{"compound": "hexagonal Laves phase TaCr2", "method": "r2SCAN", "L* value": 83, "yellowness (b*)": -2, "chroma in the CIE L*a*b* colour space": 2}
{"compound": "BaPdAl3", "space_group": "I4mm", "method": "r2SCAN", "L* value": 81, "colour parameter a*": 4, "yellowness (b*)": 7, "chroma in the CIE L*a*b* colour space": 8}
{"compound": "Sc3Au2Ga3", "space_group": "Cmcm", "method": "r2SCAN", "L* value": 74, "colour parameter a*": 2, "yellowness (b*)": 2, "chroma in the CIE L*a*b* colour space": 4}
{"compound": "Mg4AgAu2", "space_group": "R-3m", "method": "r2SCAN", "L* value": 86, "colour parameter a*": 8, "yellowness (b*)": 2, "chroma in the CIE L*a*b* colour space": 8}
{"compound": "CaBi5", "space_group": "Cmmm", "method": "r2SCAN+rVV10", "L* value": 89, "colour parameter a*": -1, "yellowness (b*)": 1, "chroma in the CIE L*a*b* colour space": 2}
{"compound": "Y3Pt2", "space_group": "P-3m1", "method": "r2SCAN", "L* value": 75, "colour parameter a*": -2, "yellowness (b*)": 19, "chroma in the CIE L*a*b* colour space": 19}
{"compound": "ScPtSn", "space_group": "P-62m", "method": "r2SCAN", "L* value": 77, "colour parameter a*": -4, "yellowness (b*)": 0.00, "chroma in the CIE L*a*b* colour space": 4}
{"compound": "Ti3TaCo2", "space_group": "P4/mmm", "method": "r2SCAN", "L* value": 77, "colour parameter a*": 2, "yellowness (b*)": -1, "chroma in the CIE L*a*b* colour space": 3}
{"compound": "VCrNiIr", "space_group": "Pmmm", "method": "r2SCAN", "L* value": 85, "colour parameter a*": 0.00, "yellowness (b*)": -1, "chroma in the CIE L*a*b* colour space": 1}
{"compound": "Sc2Mg2Rh", "space_group": "I4/mmm", "method": "r2SCAN", "L* value": 79, "colour parameter a*": 3, "yellowness (b*)": 4, "chroma in the CIE L*a*b* colour space": 5}
{"compound": "Ti4IrGa", "space_group": "C2/m", "method": "r2SCAN", "L* value": 81, "colour parameter a*": -2, "yellowness (b*)": 7, "chroma in the CIE L*a*b* colour space": 7}
{"compound": "YbCu4Ga8", "space_group": "I4/mmm", "method": "r2SCAN", "L* value": 88, "colour parameter a*": -1, "yellowness (b*)": 1, "chroma in the CIE L*a*b* colour space": 1}
{"compound": "La2Zn7Al", "space_group": "P-4m2", "method": "r2SCAN", "L* value": 79, "colour parameter a*": 0.00, "yellowness (b*)": -1, "chroma in the CIE L*a*b* colour space": 2}
{"compound": "ScHfGe4", "space_group": "Amm2", "method": "r2SCAN", "L* value": 79, "colour parameter a*": 2, "yellowness (b*)": 4, "chroma in the CIE L*a*b* colour space": 4}
{"compound": "LaPtAu", "space_group": "C2/m", "method": "r2SCAN", "L* value": 72, "colour parameter a*": -1, "yellowness (b*)": -2, "chroma in the CIE L*a*b* colour space": 2}
{"compound": "Sr3PdPt6B2", "space_group": "R-3m", "method": "r2SCAN", "L* value": 78, "colour parameter a*": 4, "yellowness (b*)": 7, "chroma in the CIE L*a*b* colour space": 8}
{"compound": "ordered Hf0.2Zr0.8C", "space_group": "I4/mmm", "method": "r2SCAN", "L* value": 72, "colour parameter a*": 1, "yellowness (b*)": 5, "chroma in the CIE L*a*b* colour space": 5}
{"compound": "CaNi2Al4", "space_group": "Pnma", "method": "r2SCAN", "L* value": 76, "colour parameter a*": 9, "yellowness (b*)": 4, "chroma in the CIE L*a*b* colour space": 9}
{"compound": "ZnGa8", "space_group": "I4/mmm", "method": "r2SCAN", "L* value": 95, "colour parameter a*": 0.00, "yellowness (b*)": -1, "chroma in the CIE L*a*b* colour space": 1}
{"compound": "HfPd6Cu5", "space_group": "Cmmm", "method": "r2SCAN", "L* value": 80, "colour parameter a*": 1, "yellowness (b*)": -2, "chroma in the CIE L*a*b* colour space": 3}
{"compound": "Sr2PdSn6", "space_group": "Amm2", "method": "r2SCAN", "L* value": 80, "colour parameter a*": 0.00, "yellowness (b*)": 5, "chroma in the CIE L*a*b* colour space": 5}
{"compound": "Ca2Zn7Ga", "space_group": "P-4m2", "method": "r2SCAN", "L* value": 88, "colour parameter a*": -6, "yellowness (b*)": 9, "chroma in the CIE L*a*b* colour space": 11}
{"compound": "Ba4RhO6", "space_group": "I4/mmm", "method": "r2SCAN", "L* value": 42, "colour parameter a*": 4, "yellowness (b*)": -5, "chroma in the CIE L*a*b* colour space": 7}
{"compound": "Sc4MgPt5", "space_group": "P4/mmm", "method": "r2SCAN", "L* value": 82, "colour parameter a*": -2, "yellowness (b*)": 27, "chroma in the CIE L*a*b* colour space": 27}